Computed values

ReB3 (R-3m) was studied in DFT (r2SCAN), where its cell volume V (hexagonal axes, Z = 6) equals 218.4 Å³.
cubic magnesium copper antimonide (MgCu₄Sb) (#216) was studied in DFT (r2SCAN), where its cell volume V (24 atoms) equals 350.9 Å³.
Within PET-OMat-S (machine-learned potential), rhombohedral La₃Pt₂ intermetallic (#148) is found to have a cell volume V (hexagonal axes) of 1267 Å³ and a number of formula units Z of 9.
orthorhombic ruthenium silicide (Ru₃Si) (#51) was studied in DFT (r2SCAN), where its cell volume V equals 1037 Å³, its number of formula units Z equals 20 and its volume per atom equals 12.96 Å³.
Within DFT (r2SCAN), tetragonal actinium ruthenium phosphide (AcRu₂P₂) (#139) is found to have a cell volume V of 187.9 Å³, a number of atoms in the cell of 10 and a volume per atom of 18.79 Å³.
Within SevenNet-0 (machine-learned potential), orthorhombic titanium nickel germanide (TiNiGe₂) (#31) (remark: doubtful: it relaxed to a cell whose proportions differ from the given one's by over 8%) is found to have a cell volume V of 118.4 Å³, a number of atoms in the cell of 8 and a volume per atom of 14.80 Å³.
rhombohedral lanthanum bismuth aluminum oxide (LaBi₂AlO₆) (#146) was studied in DFT (PBE), where its cell volume V (hexagonal axes) equals 443.6 Å³ and its number of atoms in the cell equals 30.
VTaC2 (P4/mmm) was studied in WC, where its cell volume V equals 40.26 Å³ and its number of formula units Z equals 1.